Simulation summary

formula, symmetry, functional, remark, result
TlSr2AsCl2, P-6m2, GGA-PBE, -, unit cell volume 201.5 Å³; number of atoms in the cell 6
Sn2Ti8Sb, C2/m, r²SCAN, -, volume of the conventional unit cell 402.6 Å³; number of formula units Z 2
PdFe5Pt2, Imm2, GGA-PBEsol, -, volume of the conventional unit cell (16 atoms) 208.2 Å³; volume per atom 13.01 Å³
MoV3K2F12, R-3m, r2SCAN+U, -, "cell volume (hexagonal axes, Z = 3) 911.5 Å³"
ZnHfAl, I4mm, GGA-PBEsol, -, unit-cell volume 100.1 Å³; number of formula units Z 2
dinickel nitride (Ni2N), Pbcn, HSE, -, volume of the unit cell 111.2 Å³; number of formula units Z 4
CdZn7Hg2S4Se6, Cm, Stillinger-Weber (force field), -, unit cell volume 921.7 Å³; number of formula units Z 2
Au3Pd2Ir, C2/m, BLYP, -, unit cell volume 213.0 Å³; number of atoms in the cell 12
ZrRhAu2, P4/mmm, r²SCAN, -, conventional cell volume (Z = 1) 68.76 Å³
NbLi3S4, I-42m, r²SCAN, -, unit-cell volume 348.0 Å³; number of atoms in the cell 16
CuY, R-3m, PET-OMAD-S (machine-learned potential), -, cell volume V (hexagonal axes) 120.4 Å³; number of formula units Z 3
antifluorite magnesium silicide, -, PET-OMat-S (machine-learned potential), -, unit-cell volume 258.0 Å³; number of atoms in the cell 12
Ba2LaAg5Te6, C2/m, MACE-MPA-0 (machine-learned potential), -, volume of the conventional unit cell 893.9 Å³; number of atoms in the cell 28
CuPt3Ca3As4, Pmmm, r²SCAN, -, unit cell volume 216.3 Å³; number of atoms in the cell 11
ordered In0.2Ga0.8P0.6As0.4, R3m, PET-OMAD-S (machine-learned potential), -, "cell volume V (hexagonal axes, 30 atoms) 665.2 Å³"
Zn3Pd2Ba3, Cmcm, r²SCAN, -, unit-cell volume 883.5 Å³; number of formula units Z 4; volume per atom 27.61 Å³
ZnHg3Se4, R3m, Stillinger-Weber (force field), -, cell volume V (hexagonal axes) 639.1 Å³; number of formula units Z 3; volume per atom 26.63 Å³
Nb3SBr7, P3m1, r2SCAN+rVV10, -, unit cell volume (Z = 1) 277.0 Å³
AlNiMn6, Pm-3, r²SCAN, -, unit cell volume 115.7 Å³; number of formula units Z 1
Ra4Ti3O10, Fmm2, r²SCAN, -, cell volume V 1023 Å³; number of atoms in the cell 68
Ta4InC2P, P-6m2, GGA-PBEsol, -, conventional cell volume (8 atoms) 114.5 Å³
SnIr2Ti3O, Fd-3m, r²SCAN, -, unit cell volume 1637 Å³; number of atoms in the cell 112
Pd3Ge2O5, C2/m, r²SCAN, -, conventional cell volume 1779 Å³; number of formula units Z 16
RbAgC2, P42/mmc, r2SCAN+rVV10, doubtful: it relaxed to a cell whose proportions differ from the given one's by over 8%, unit cell volume (8 atoms) 205.4 Å³; volume per atom 25.68 Å³
BiAuNb6, Pmma, r²SCAN, -, unit cell volume 327.7 Å³; number of atoms in the cell 16; volume per atom 20.48 Å³
Sc2Pt3Al, R-3m, MACE-MPA-0 (machine-learned potential), -, "unit-cell volume (hexagonal axes, Z = 3) 308.8 Å³"
plutonium monosilicide (PuSi), Pnma, GGA-PBEsol, -, volume of the unit cell (8 atoms) 167.4 Å³; volume per atom 20.92 Å³
InLuCs2I6, P4/mmm, r²SCAN, -, cell volume V 493.1 Å³; number of atoms in the cell 10; volume per atom 49.31 Å³
CdAgPO4, I-4, WC, -, cell volume V 219.3 Å³; number of atoms in the cell 14; volume per atom 15.66 Å³
BaCa6, R-3, PET-OMat-S (machine-learned potential), -, cell volume (hexagonal axes) 936.5 Å³; number of formula units Z 3
nickel oxide (NiO), Fm-3m, rigid-ion Morse (force field), not the ground state, cell volume V (8 atoms) 73.54 Å³
V3Ta2, Fmmm, r²SCAN, -, unit cell volume 305.2 Å³; number of atoms in the cell 20